Computed values

Q: What does WC give for trigonal TiTa₃C₂P₂ in P3m1, no. 156?
A: The DOS within ~0.2 eV of EF is 0.263 states/eV per atom.

Task: estimate the r²SCAN+rVV10 result for monoclinic C₁₆H₁₃NO₃S₂ in P2₁, no. 4.
Answer: E_hull 234 meV atom⁻¹, crystal binding energy relative to isolated atoms 5.08 eV atom⁻¹ and theoretical density 1.59 g/cm³

Q: What does r²SCAN with spin–orbit coupling give for monoclinic silver tetrachloroaurate in C2/c, no. 15?
A: The SOC-induced valence-band spin splitting is 0.00 meV, the k-linear spin-splitting coefficient of the valence band is 0.00 eV Å, the conduction-band spin splitting is 0.00 meV and the SOC-induced spin-splitting parameter α (conduction band) is 0.00 eV Å.

Q: What does r²SCAN+rVV10 give for monoclinic Tl₃CmBr₆ in P2₁/c, no. 14?
A: The calculated band-gap energy is 3.04 eV.